First-principles data

| Formula | Symmetry | Case | Functional | Result |
|---|---|---|---|---|
| tetragonal LaOSbZn | P4/nmm | at 600 K | r²SCAN | phonon frequency below which 50% of the heat is carried for a grain size of 100 nm 61 1/cm; phonon frequency below which 90% of the heat is carried for a grain size of 100 nm 329 1/cm |
| orthorhombic ordered Mg0.5Hg0.5Te | Pmn2_1 | at 300 K | r²SCAN+rVV10 | phonon frequency below which 50% of the heat is carried for a grain size of 100 nm 39 1/cm; phonon frequency below which 90% of the heat is carried for a grain size of 100 nm 78 1/cm |
| tetragonal InMgO4V | P4_122 | at 600 K | r²SCAN+U | phonon frequency below which 50% of the heat is carried for a grain size of 100 nm 85 1/cm; phonon frequency below which 90% of the heat is carried for a grain size of 100 nm 236 1/cm |
| monoclinic CuS3SrY | P2_1/m | at 300 K | r²SCAN | phonon frequency below which 50% of the heat is carried for a grain size of 100 nm 56 1/cm; phonon frequency below which 90% of the heat is carried for a grain size of 100 nm 152 1/cm |
| monoclinic O20Sn9Ti | C2/m | at 600 K | r²SCAN | phonon frequency below which 50% of the heat is carried for a grain size of 100 nm 105 1/cm; phonon frequency below which 90% of the heat is carried for a grain size of 100 nm 244 1/cm |
| cubic Au3Dy3Sb4 | I-43d | at 600 K | r²SCAN | phonon frequency below which 50% of the heat is carried for a grain size of 100 nm 29 1/cm; phonon frequency below which 90% of the heat is carried for a grain size of 100 nm 76 1/cm |
| orthorhombic AlCaInS4 | Cmcm | at 600 K | r²SCAN | phonon frequency below which 50% of the heat is carried for a grain size of 100 nm 54 1/cm; phonon frequency below which 90% of the heat is carried for a grain size of 100 nm 171 1/cm |
| tetragonal ordered BaHf0.5Zr0.5N2 | P4mm | at 300 K | r²SCAN | phonon frequency below which 50% of the heat is carried for a grain size of 100 nm 94 1/cm; phonon frequency below which 90% of the heat is carried for a grain size of 100 nm 448 1/cm |
| cubic O9Pt3Sr2 | I23 | at 300 K | r²SCAN | phonon frequency below which 50% of the heat is carried for a grain size of 100 nm 54 1/cm; phonon frequency below which 90% of the heat is carried for a grain size of 100 nm 151 1/cm |
| rhombohedral H6Li4Ru | R-3c | at 300 K | r²SCAN | phonon frequency below which 50% of the heat is carried for a grain size of 100 nm 85 1/cm; phonon frequency below which 90% of the heat is carried for a grain size of 100 nm 159 1/cm |
| orthorhombic AsTeY | Pnma | at 300 K | r²SCAN+rVV10 | phonon frequency below which 50% of the heat is carried for a grain size of 100 nm 74 1/cm; phonon frequency below which 90% of the heat is carried for a grain size of 100 nm 140 1/cm |
| tetragonal As2O4Zn | P4_2/mbc | at 300 K | r²SCAN | phonon frequency below which 50% of the heat is carried for a grain size of 100 nm 61 1/cm; phonon frequency below which 90% of the heat is carried for a grain size of 100 nm 396 1/cm |
| alpha-CdO4S | - | at 300 K | r²SCAN | phonon frequency below which 50% of the heat is carried for a grain size of 100 nm 72 1/cm |
| hexagonal BaGeO6Te | P-6c2 | at 600 K | r²SCAN | phonon frequency below which 50% of the heat is carried for a grain size of 100 nm 81 1/cm; phonon frequency below which 90% of the heat is carried for a grain size of 100 nm 300 1/cm |
| MgFeInO4 | Imma | at 300 K | r²SCAN+U | phonon frequency below which 50% of the heat is carried for a grain size of 100 nm 100 1/cm; phonon frequency below which 90% of the heat is carried for a grain size of 100 nm 264 1/cm |
| orthorhombic Lu2O5Ti | Pnma | at 600 K | r²SCAN | phonon frequency below which 50% of the heat is carried for a grain size of 100 nm 63 1/cm; phonon frequency below which 90% of the heat is carried for a grain size of 100 nm 354 1/cm |